DFT results

Mg2ZrIr (space group F-43m, cubic)
functional: r²SCAN
ε′(633 nm): 21
imaginary part of the dielectric constant at a wavelength of 633 nm: 19

C13H14N2 (space group P-1)
functional: r2SCAN+rVV10
hole mass along an axis tilted 22° from [110]: 4.2 m0
hole mass along an axis tilted 13° from [011]: 5.8 m0
hole mass along an axis tilted 16° from [1−11]: 13 m0